First-principles data

Q: What does r²SCAN+rVV10 give for the (0001) surface plane of GeSb₄Te₆S (space group P-3m1) (Te termination above Sb and Te, from the bulk band edges)?
A: The surface ionization energy is 4.57 eV.